Computed values

Calculations on As2Ga5N3 (No. 5) with HSE06 hybrid DFT (remark: doubtful) yield a direction-averaged hole mass m_h (harmonic mean) of 0.316 m_0.

Calculations on ordered Mg0.5Cd0.25Zn0.25O (No. 8) with r2SCAN-L yield a direction-averaged hole mass m_h (harmonic mean) of 0.943 m_0.

Calculations on CCl2F3I (No. 64) (under uniaxial strain of +2.4% in the [001] direction, other dimensions fixed) with rev-vdW-DF2 yield a direction-averaged hole mass m_h (harmonic mean) of 1.463 m_0.

Calculations on NaCaSbCl6 (P312) with r2SCAN meta-GGA yield a direction-averaged hole mass m_h (harmonic mean) of 1.513 m_0, a VRH shear modulus G of 8.98 GPa, a Hill Young's modulus E_H of 23.60 GPa, a C11 of 38.92 GPa and a C12 of 20.48 GPa.